Simulation summary

PBEsol predicts that Sc3GaN4 (P4/mmm) has a unit cell volume (8 atoms) of 86.68 Å³. PBEsol gives La5AsS4 (I4/mmm) a unit cell volume of 505.8 Å³, a number of formula units Z of 2 and a volume per atom of 25.29 Å³. LDA predicts that IrAgPtNiAl4 (Pmmm) has a unit cell volume of 108.0 Å³ and a number of formula units Z of 1. r²SCAN+rVV10 gives C7H4AsF7N4S3 (P-1) a unit cell volume of 646.9 Å³ and a number of atoms in the cell of 52. PBEsol predicts that Cd3Mg3S5Se (Pmm2) has a unit cell volume of 229.2 Å³ and a number of formula units Z of 1. SevenNet-0 (machine-learned potential) predicts that Li2AgF4 (Cmmm) has a unit cell volume (Z = 2) of 180.5 Å³. HSE06 predicts that Sr2GeS3 (C2/c) has a unit cell volume (24 atoms) of 616.9 Å³. PBEsol+D3(BJ) gives Cs2NaInCl6 (Fm-3m) a unit cell volume (40 atoms) of 1105 Å³.